Compound, Space group, Case, Functional, Remark, Result
monoclinic NpMgAc2S6, P21/c, -, r²SCAN+rVV10, -, formation energy -2.19 eV per atom
C4H12N6O4S2, C2/c, -, r²SCAN+rVV10 shifted to the HSE06 gap, -, n(0) 1.86; electronic dielectric constant 3.48; real refractive index (589 nm) 1.98; zero-frequency electronic birefringence Δn(0) 0.622; Δn at 589 nm 0.853; energy at which direct absorption first reaches 1 per micrometre 3.17 eV
monoclinic ThRb2CsI8, P2/m, -, r²SCAN+rVV10, -, principal EFG component Vzz at the Cs site -1.30 ×10²¹ V/m²; EFG asymmetry (Cs) 0.21; magnitude of CQ(Cs) 0.108 MHz; highest nuclear quadrupole resonance frequency of cesium 0.023 MHz; principal EFG component Vzz at the Rb site -2.59 ×10²¹ V/m²; EFG asymmetry (Rb) 0.54
Na3NpF8, I4/mmm, -, r²SCAN+U, -, hull distance 0.0 meV/atom; D_calc 4.86 g/cc
AlAgMo2O8, P-3m1, -, PET-MAD-S 1.6+D3(BJ) (machine-learned potential), -, volume 14.0 Å3/atom
tetragonal AgPd2Zr(110) slab, P4/mmm, 7.3 Å film, r2SCAN, doubtful, work function 4.34 eV
hexagonal ZnPdTi, P-62m, -, r2SCAN, -, total magnetic moment per atom 0.22 Bohr magnetons per atom
Y2SiTe, R-3m, -, HSE06, -, D_calc 5.07 g/cc; signed distance to the hull of all other phases (positive above) 16 meV/atom